Simulation summary

Task: estimate the r2SCAN meta-GGA result for ScYLa₂O₆ (space group P2₁/c) (temperature: 300 K).
Answer: cubic forces at classical thermal displacements percent of harmonic 14, four phonon percent of heat carrying phonons scattering 15 and tunnelling percent of conductivity 16

Task: estimate the BEEF-vdW result for Ti2Pd2Cu2InAl (space group P-4m2).
Answer: volume 15.6 Å³ per atom

Q: What does r2SCAN+rVV10 give for P63/mmc MnBi(10-10) on Fm-3m Cs2PbCl6(110) (remark: this method failed a lab check: work of separation)?
A: The work of separation is 0.939 J/m².

Task: estimate the HSE06 hybrid DFT result for a Mg–C defect pair (MgIn–CP) in zinc blende indium monophosphide (space group F-43m).
Answer: net spin moment (charge -1) 1 μB and net spin moment (charge -2) 0 μB

Q: What does HSE06 hybrid DFT give for Co₂ZrSiC (space group Cmcm)?
A: The sizes of the largest moments within atomic spheres (Co) is 1.03 μB and the sizes of the largest moments within atomic spheres (Zr) is 0.17 μB.

Q: What does r2SCAN with HSE06 band edges give for interstitial O in AgAlGe2O6 (space group C2/c) (remark: further charges may be stable)?
A: The zero phonon line (electron capture at charge -1) is 1.12 eV, the relaxation energy (electron capture at charge -1) is 0.98 eV, the mean phonon energy (electron capture at charge -1) is 59 meV, the lower bound on the Huang Rhys factor (electron capture at charge -1) is 16.7 and the classical barrier to nonradiative capture (electron capture at charge -1) is 0.00 eV.

Q: What does r2SCAN+rVV10 give for SnAgCsCl₆ (space group P312)?
A: The electron mass (in the ab plane) is 2.0 m_e and the electron mass (along c) is 1.2 m_e.

Task: estimate the r2SCAN+U shifted to the HSE06 gap result for TiMn₃La₄O₁₂ (space group P-1).
Answer: theoretical onset above band gap 0.32 eV, onset of direct absorption at 10 per μm 1.86 eV, direct absorption at 589 nm 13 per μm and efficiency of an ideal solar cell 0.5 μm thick by direct absorption 22.2 %

Task: estimate the r2SCAN meta-GGA result for Al₉Ni₂Ba (space group P6/mmm) (remark: metallic, and in good metals electrons carry most of the heat).
Answer: electronic thermal conductivity by Wiedemann Franz at 300 K 29 W/(m K), bulk over shear modulus 1.63, longitudinal sound speed 6.36 km/s, transverse sound speed 3.70 km/s, mean sound speed 4.10 km/s, Debye temperature 468 K and minimum lattice thermal conductivity 1.1 W/(m K)

Q: What does N12 give for GaInPSb (space group Pmm2) (using the InGaAsSb cell parameters) (remark: without LO-TO splitting)?
A: The highest zone-center phonon frequency is 295 cm⁻¹.

Task: estimate the r2SCAN meta-GGA result for Sr3Ag8In3 (space group C2/m).
Answer: states at the Fermi level 0.42 per eV per atom

Q: What does HSE06 hybrid DFT give for amorphous Al66Y21Ta13 oxide (remark: a learned potential made the glass)?
A: The theoretical gap with tail states is 5.358 eV.

Task: estimate the r2SCAN+rVV10 with HSE06 band edges result for Fe on the Ca site (FeCa) in anti-Ruddlesden-Popper Ca₄Sb₂O (space group I4/mmm) (4c lattice site at (0, 0.5, 0) in reduced coordinates).
Answer: emission width at 300 K (hole capture at charge -1) 0.37 eV

Task: estimate the r2SCAN meta-GGA result for Zn₃Y₇ (space group Amm2).
Answer: formation energy -0.13 eV per atom

Task: estimate the r2SCAN+SOC result for Cu₃POSe₃ (space group Cm) (remark: The undoped crystal's own electrons and holes change the coefficient by 10 μV/K or more up to 10¹⁸ per cm³ at 600 K and up to 10¹⁹ at 900 K, and the second set's often at heavier doping and lower temperature too. Those values, of which some even have their sign reversed, hang on the gap, and on giving electrons and holes the same relaxation time. r2SCAN usually makes a gap too narrow. HSE06 gives these bands a gap of 1.28 eV).
Answer: undoped conductivity over relaxation time (best conducting, 300 K) 0.00012 ×10¹⁸ per Ω m s, undoped conductivity over relaxation time (best conducting, 600 K) 0.044 ×10¹⁸ per Ω m s, undoped conductivity over relaxation time (best conducting, 900 K) 0.45 ×10¹⁸ per Ω m s, undoped conductivity over relaxation time (second, 300 K) 6e-05 ×10¹⁸ per Ω m s, undoped conductivity over relaxation time (second, 600 K) 0.020 ×10¹⁸ per Ω m s and undoped conductivity over relaxation time (second, 900 K) 0.18 ×10¹⁸ per Ω m s

Q: What does r2SCAN meta-GGA give for SnScCuS₄ (space group Imma)?
A: The elastic constant (C44) is 48.1 GPa, the elastic constant (C55) is 40.8 GPa and the elastic constant (C66) is 26.1 GPa.